When Pb₆LaO₇Br [Cmcm, No. 63] is calculated with r²SCAN+rVV10, the Br quadrupolar coupling constant CQ (absolute value) is 25.7 MHz and the highest ν_NQR(Br) is 13.3 MHz.
We ran r²SCAN on Ca₄ScNb₃N₈ [R3̄m, No. 166] and found that its Nb quadrupolar coupling constant CQ (absolute value) is 24.8 MHz and its highest ν_NQR(Nb) is 4.13 MHz.
When Hf₂GaAl₆ [C2/m, No. 12] is calculated with r²SCAN, the Ga quadrupolar coupling constant CQ (absolute value) is 48.3 MHz and the highest ν_NQR(Ga) is 24.2 MHz.
When AcBi2O4Br [P4/mmm] is calculated with r²SCAN, the Br quadrupolar coupling constant CQ (absolute value) is 7.63 MHz and the highest ν_NQR(Br) is 3.81 MHz.
We ran r²SCAN+U+rVV10 on C₂₀H₂₈MnNa₂O₂₆ [C2/m, No. 12] and found that its Mn quadrupolar coupling constant CQ (absolute value) is 11.3 MHz and its highest ν_NQR(Mn) is 3.20 MHz.
We ran r²SCAN on La₆CoPd₂ [P2₁/c, No. 14] and found that its Pd quadrupolar coupling constant CQ (absolute value) is 119 MHz and its highest ν_NQR(Pd) is 32.4 MHz.
When HfCoCu [Cmcm] is calculated with r²SCAN, the Co quadrupolar coupling constant CQ (absolute value) is 11.7 MHz, the highest ν_NQR(Co) is 2.39 MHz, the EFG tensor eigenvalue Vzz for Cu is 4.69 ×10²¹ V/m², the EFG asymmetry (Cu) is 0.09, the Cu quadrupolar coupling constant CQ (absolute value) is 24.9 MHz and the highest ν_NQR(Cu) is 12.5 MHz.
When La₂Pd₂SbP [P6̄m2, No. 187] is calculated with r²SCAN, the Sb quadrupolar coupling constant CQ (absolute value) is 61.9 MHz, the highest ν_NQR(Sb) is 18.6 MHz, the EFG tensor eigenvalue Vzz for P is -5.10 ×10²¹ V/m² and the EFG asymmetry (P) is 0.00.
When CuMnSbS₄ [Imma, No. 74] is calculated with r²SCAN, the Mn quadrupolar coupling constant CQ (absolute value) is 3.96 MHz, the highest ν_NQR(Mn) is 1.12 MHz, the EFG tensor eigenvalue Vzz for Sb is 2.30 ×10²¹ V/m², the EFG asymmetry (Sb) is 0.40, the Sb quadrupolar coupling constant CQ (absolute value) is 30.2 MHz and the highest ν_NQR(Sb) is 8.80 MHz.
We ran r²SCAN on Ba3Ca2Ge2N6 [C2/c] and found that its Ge quadrupolar coupling constant CQ (absolute value) is 36.4 MHz and its highest ν_NQR(Ge) is 5.89 MHz.
We ran r²SCAN on CaZr₂IrO₈ [Cmmm, No. 65] and found that its Zr quadrupolar coupling constant CQ (absolute value) is 26.4 MHz and its highest ν_NQR(Zr) is 7.62 MHz.
We ran r²SCAN+U on Bi₂MnTiO₆ [Pm, No. 6] and found that its Ti quadrupolar coupling constant CQ (absolute value) is 4.63 MHz and its highest ν_NQR(Ti) is 0.908 MHz.
We ran r²SCAN+rVV10 on CsAlThSe₄ [P2₁/m, No. 11] and found that its Al quadrupolar coupling constant CQ (absolute value) is 3.86 MHz, its highest ν_NQR(Al) is 1.07 MHz, its EFG tensor eigenvalue Vzz for Th is 30.0 ×10²¹ V/m², its EFG asymmetry (Th) is 0.93, its Th quadrupolar coupling constant CQ (absolute value) is 2255 MHz and its highest ν_NQR(Th) is 603 MHz.
We ran r²SCAN+rVV10 on LuNb6Cl18 [R-3] and found that its Nb quadrupolar coupling constant CQ (absolute value) is 52.9 MHz and its highest ν_NQR(Nb) is 8.81 MHz.
When MnPd₃Cu₄ [I4/mmm, No. 139] is calculated with r²SCAN, the Cu quadrupolar coupling constant CQ (absolute value) is 9.23 MHz and the highest ν_NQR(Cu) is 4.71 MHz.
When SrCaSn₂Cl₈ [P1̄, No. 2] is calculated with r²SCAN+rVV10, the Ca quadrupolar coupling constant CQ (absolute value) is 1.12 MHz, the highest ν_NQR(Ca) is 0.225 MHz, the EFG tensor eigenvalue Vzz for Sn is -7.57 ×10²¹ V/m² and the EFG asymmetry (Sn) is 0.33.
We ran r²SCAN on Ca₂ZnRhO₆ [P2₁/c, No. 14] and found that its Zn quadrupolar coupling constant CQ (absolute value) is 4.86 MHz, its highest ν_NQR(Zn) is 1.43 MHz, its EFG tensor eigenvalue Vzz for Rh is 0.36 ×10²¹ V/m² and its EFG asymmetry (Rh) is 0.97.
When RbCuCdS2 [Cmme] is calculated with r²SCAN+rVV10, the S quadrupolar coupling constant CQ (absolute value) is 3.83 MHz and the highest ν_NQR(S) is 1.95 MHz.
We ran r²SCAN on Ca₂MgZn₄Ge₃ [P4̄m2, No. 115] and found that its Mg quadrupolar coupling constant CQ (absolute value) is 8.00 MHz and its highest ν_NQR(Mg) is 2.40 MHz.
When ScHfZrIn [P4/nmm, No. 129] is calculated with r²SCAN, the Hf quadrupolar coupling constant CQ (absolute value) is 141 MHz, the highest ν_NQR(Hf) is 29.6 MHz, the EFG tensor eigenvalue Vzz for Zr is -4.79 ×10²¹ V/m², the EFG asymmetry (Zr) is 0.05, the Zr quadrupolar coupling constant CQ (absolute value) is 20.4 MHz and the highest ν_NQR(Zr) is 6.11 MHz.
When BiGa3(BO3)4 [R32] is calculated with r²SCAN, the Ga quadrupolar coupling constant CQ (absolute value) is 4.47 MHz and the highest ν_NQR(Ga) is 2.44 MHz.
When CaNbGe3 [P63/mmc] is calculated with r²SCAN, the Nb quadrupolar coupling constant CQ (absolute value) is 57.0 MHz, the highest ν_NQR(Nb) is 9.51 MHz, the EFG tensor eigenvalue Vzz for Ge is 3.78 ×10²¹ V/m², the EFG asymmetry (Ge) is 0.12, the Ge quadrupolar coupling constant CQ (absolute value) is 17.9 MHz and the highest ν_NQR(Ge) is 2.98 MHz.
We ran r²SCAN+U+rVV10 on RbTiSn₂Cl₈ [P1̄, No. 2] and found that its Ti quadrupolar coupling constant CQ (absolute value) is 27.7 MHz, its highest ν_NQR(Ti) is 5.48 MHz, its EFG tensor eigenvalue Vzz for Sn is -10.4 ×10²¹ V/m² and its EFG asymmetry (Sn) is 0.11.
When KNa₂Hg₄ [I4/mmm, No. 139] is calculated with r²SCAN, the Na quadrupolar coupling constant CQ (absolute value) is 0.999 MHz and the highest ν_NQR(Na) is 0.499 MHz.